{"compound": "monoclinic magnesium selenide MgSe2", "space_group": "C2/m", "method": "PBEsol", "remark": "doubtful: it relaxed to a cell whose proportions differ from the given one's by over 8%", "unit-cell volume (Z = 2) [Å³]": 147.2}
{"compound": "hexagonal zirconium nitride ZrN", "space_group": "P63/mmc", "method": "PW91", "cell volume (Z = 2) [Å³]": 48.16, "volume per atom [Å³]": 12.04}
{"compound": "Co3AuO6", "space_group": "P-1", "method": "r2SCAN+U", "unit cell volume [Å³]": 212.6, "number of atoms in the cell": 20}
{"compound": "orthorhombic SrCaMgPSb", "space_group": "Cmc21", "method": "LDA", "cell volume V (20 atoms) [Å³]": 538.3}
{"compound": "monoclinic cesium indium niobium chloride CsInNbCl6", "space_group": "C2/c", "method": "r2SCAN+rVV10", "unit cell volume (36 atoms) [Å³]": 1144}
{"compound": "tetragonal calcium yttrium iron oxide CaYFe2O5", "space_group": "P4/mmm", "method": "HSE06", "unit cell volume (Z = 1) [Å³]": 109.3}
{"compound": "tetragonal Zr-V-Sn compound ZrVSn", "space_group": "P4/nmm", "method": "HSE06", "volume of the conventional unit cell [Å³]": 115.6, "number of formula units Z": 2, "volume per atom [Å³]": 19.27}
{"compound": "orthorhombic calcium vanadium oxide CaV2O5", "space_group": "Cmcm", "method": "CHGNet 0.3.0 (machine-learned potential)", "volume of the unit cell [Å³]": 482.6, "number of atoms in the cell": 32}
{"compound": "hexagonal Zr-Ru-In compound Zr6RuIn2", "space_group": "P-62m", "method": "PET-MAD-S 1.6 (machine-learned potential)", "unit cell volume [Å³]": 198.4, "number of formula units Z": 1}
{"compound": "orthorhombic magnesium mercury zinc telluride MgHgZnTe3", "space_group": "Imm2", "method": "PBEsol", "conventional cell volume (12 atoms) [Å³]": 381.3}
{"compound": "triclinic Co-Pt-Ni-Au compound Co2Pt3NiAu2", "space_group": "P-1", "method": "PBEsol", "unit-cell volume [Å³]": 111.8, "number of atoms in the cell": 8}
{"compound": "rhombohedral Co-Cu-Ti compound CoCu2Ti4", "space_group": "R-3m", "method": "r2SCAN", "volume of the unit cell (hexagonal axes) [Å³]": 311.1, "number of formula units Z": 3}